Simulation summary

According to DFT (PBEsol), Fe₂CoNi₂ [R3̄m, no. 166] (remark: another spin order may be lower) has a net moment m per formula unit of 7.69 μ_B.
At the hybrid DFT (HSE06) level, Tl₄IrO₄ [C2/m, no. 12] (remark: another spin order may be lower) shows a net moment m per formula unit of 3.00 μ_B.
At the DFT (r2SCAN) level, CaCu3Cr4O12 [Im-3] shows a net moment m per formula unit of 0.00 μ_B.
At the DFT (r2SCAN) level, CoNi [R3̄m, no. 166] shows a net moment m per formula unit of 2.56 μ_B.
According to DFT (r2SCAN), FePd₅Si [P4/mmm, no. 123] (remark: the magnetic order is undecided) has a net moment m per formula unit of 4.23 μ_B.
According to DFT (r2SCAN), BeSnN₂ [Pna2₁, no. 33] has a net moment m per formula unit of 0.00 μ_B.
According to r2SCAN+rVV10, Cs₄Cu₂₁Au₁₅ [P3̄m1, no. 164] has a net moment m per formula unit of 0.00 μ_B.
At the DFT (r2SCAN) level, KCaLaH₆ [P6̄, no. 174] shows a net moment m per formula unit of 0.00 μ_B.